r2SCAN predicts that SrPd<sub>3</sub>O<sub>6</sub> (Cmmm) has a Λ<sub>50</sub> at 300 K (phonon BTE, r2SCAN) of 155.5 nm and a four-phonon contribution to the total scattering rate of heat-carrying phonons at 300 K (BTE, r2SCAN) of 5.8 %.

r²SCAN+rVV10 predicts that La<sub>4</sub>PtSe<sub>3</sub> (Cmmm) has a Λ<sub>50</sub> at 300 K (phonon BTE, r2SCAN) of 35.5 nm and a four-phonon contribution to the total scattering rate of heat-carrying phonons at 300 K (BTE, r2SCAN) of 8.4 %.

r2SCAN gives CsCu<sub>3</sub>S<sub>3</sub> (Pm-3n) a Λ<sub>50</sub> at 300 K (phonon BTE, r2SCAN) of 41.1 nm and a four-phonon contribution to the total scattering rate of heat-carrying phonons at 300 K (BTE, r2SCAN) of 12.7 %.

r²SCAN+rVV10 predicts that AuTh4Se3 (I4/mmm) has a Λ<sub>50</sub> at 300 K (phonon BTE, r2SCAN) of 87.8 nm and a four-phonon contribution to the total scattering rate of heat-carrying phonons at 300 K (BTE, r2SCAN) of 24.6 %.

r2SCAN predicts that Ba<sub>6</sub>AgO<sub>2</sub> (C2/c) has a Λ<sub>50</sub> at 300 K (phonon BTE, r2SCAN) of 10.3 nm and a four-phonon contribution to the total scattering rate of heat-carrying phonons at 300 K (BTE, r2SCAN) of 6.8 %.

r2SCAN predicts that Ca<sub>11</sub>(CN<sub>2</sub>)<sub>2</sub>N<sub>6</sub> (P4<sub>2</sub>/mnm) has a Λ<sub>50</sub> at 300 K (phonon BTE, r2SCAN) of 3.5 nm, an isotropic average of the lattice thermal conductivity tensor at 300 K without isotopic disorder (phonon Boltzmann equation, r2SCAN meta-GGA) of 1.93 W/mK and a four-phonon contribution to the total scattering rate of heat-carrying phonons at 300 K (BTE, r2SCAN) of 37.2 %.